DFT results

ZrTe2 [Cmc21] by PBE+D3(BJ) → conventional cell volume 349.1 Å³, number of formula units Z 4
ScMgPd3 [I4mm] by r²SCAN → unit-cell volume 164.2 Å³, number of formula units Z 2
orthorhombic Mo2CoAs3 [Pnma] by r2SCAN+rVV10 → volume of the unit cell 368.2 Å³, number of formula units Z 4
rhombohedral TiTa6 [R-3] by EAM (force field) → conventional cell volume (hexagonal axes, Z = 3) 377.5 Å³
Zr6CB5 [P4/mmm] by TM → unit cell volume (Z = 1) 170.7 Å³
monoclinic YP5 [P2_1/m] by r2SCAN+rVV10 → unit-cell volume (12 atoms) 242.5 Å³
rhombohedral Ag4Sn3Se8 [R-3m] by r2SCAN+rVV10 → unit-cell volume (hexagonal axes, Z = 3) 1103 Å³
rhombohedral MgSnO2 [R-3m] by SevenNet-0 (machine-learned potential) → unit cell volume (hexagonal axes, 12 atoms) 146.9 Å³
monoclinic Nb2V2Cr6CoNi [P2/m] by HSEsol → volume of the unit cell (Z = 1) 146.6 Å³, volume per atom 12.22 Å³
orthorhombic YGa2N3 [Cmc2_1] by r²SCAN → unit cell volume 316.8 Å³, number of formula units Z 4
orthorhombic SnCd3SeTe3 [Amm2] by GGA-PBEsol → volume of the unit cell (Z = 2) 501.2 Å³, volume per atom 31.32 Å³
tetragonal CsNaPo [P4/nmm] by PET-MAD-S 1.6 (machine-learned potential) → volume of the unit cell (Z = 2) 255.1 Å³, volume per atom 42.52 Å³
delta′-Ti2N [I41/amd] by GGA-PBEsol → unit cell volume 148.5 Å³, number of atoms in the cell 12
rhombohedral ScAgSSe [R3m] by PET-MAD-S 1.6 (machine-learned potential) → unit cell volume (hexagonal axes, 12 atoms) 268.7 Å³
trigonal V2PdAsS4 [P-3m1] by r2SCAN+SOC → unit cell volume (Z = 1) 133.2 Å³, volume per atom 16.65 Å³
TlCa3N3 [P4/mmm] by r²SCAN → volume of the unit cell (Z = 1) 119.2 Å³